Fe6RhPd (#65) / r²SCAN / site moments (Rh): 1.00 μB / site moments (Pd): 0.53 μB
SbB3O6 (C2) / GGA-PBEsol / shear modulus (Hill average): 34.12 GPa / Young's modulus (Hill average): 83.65 GPa / Poisson's ratio (Hill average): 0.226 / longitudinal speed of sound in a polycrystal: 5.082 km/s / transverse speed of sound in a polycrystal: 3.025 km/s
KMg4Sb3 (P4/mmm) / r²SCAN+rVV10 / electron mass (in the ab plane): 0.33 m_e / electron mass (along c): 0.74 m_e
TlCuScF6 (#5) / r²SCAN / magnetisation: 0.075 T
Cu2SiSeS2 (#44) / HSE / theoretical band gap: 1.27 eV
K2PtCl4 (P4/mmm) / HSE06@PBE / theoretical band gap: 3.21 eV
Li2MgSnS4 (#82) / GGA-PBEsol / volume: 22.1 Å³/atom
Cu2MgGeTe4 (#121) / strained cells' levels (r²SCAN, without spin-orbit coupling) / holes' deformation potential: 1.6 eV